B₅Al₃PSb₇ (space group Pmm2, No. 25), -0.8% uniaxial strain along [100]
functional: r2SCAN
largest P–ligand distance in the first coordination shell: 2.031 Å
average lateral strain: 0.164 %

C29H23OP (space group Cc), at 1 GPa
functional: rVV10
largest P–ligand distance in the first coordination shell: 1.512 Å
volumetric strain: -6.087 %